Calculated properties

With PBE+D3, we obtain for RbClO₃ (rubidium chlorate) in R3m a calculated band gap of 5.14 eV.
Calculations on InTaF₆ in Fm-3m with HSE06 hybrid DFT yield a calculated band gap of 5.25 eV.
Calculations on PtY₆S₅ in C2/m with r2SCAN meta-GGA yield a calculated band gap of 0.00 eV.
Calculations on Rb3Pb2CoF9 in P-3m1 with HSE06 hybrid DFT yield a calculated band gap of 4.85 eV.